| crystal | space group | method | result |
|---|---|---|---|
| B1 InN | - | r2SCAN+rVV10 | unit cell volume (Z = 4) 100.0 Å³ |
| orthorhombic Sr3Bi2F | Pnma | r2SCAN+rVV10 | unit-cell volume 780.7 Å³; number of atoms in the cell 24 |
| Ga2B4N3As3 | Amm2 | rVV10 | cell volume (24 atoms) 377.3 Å³; volume per atom 15.72 Å³ |
| trigonal GaAl2P2N | P3m1 | PBEsol+D3(BJ) | unit-cell volume 99.50 Å³; number of atoms in the cell 6 |
| orthorhombic Sb4N6Se | Pnnm | HSE | cell volume 474.7 Å³; number of atoms in the cell 22 |
| Nb4Zn3 | P6/mmm | r²SCAN | cell volume V 112.5 Å³; number of atoms in the cell 7 |
| trigonal Mg4S2SeTe | P3m1 | PET-OMat-S (machine-learned potential) | volume of the conventional unit cell 212.7 Å³; number of formula units Z 1; volume per atom 26.59 Å³ |
| As8Se9 | R-3m | r2SCAN+rVV10 | unit cell volume (hexagonal axes, 51 atoms) 1174 Å³ |
| monoclinic TiSi3O8 | P2/m | PET-OMat-S (machine-learned potential) | cell volume 104.2 Å³; number of formula units Z 1 |
| monoclinic ordered Tl2Cd0.75Zn2.25Te4 | P2 | r²SCAN | unit-cell volume 1158 Å³; number of atoms in the cell 36 |
| tetragonal Mg2PdAu4 | I4/mmm | r²SCAN | unit cell volume (14 atoms) 255.1 Å³ |
| tetragonal TaNbZn | P4/nmm | SG4 | conventional cell volume (Z = 2) 99.81 Å³ |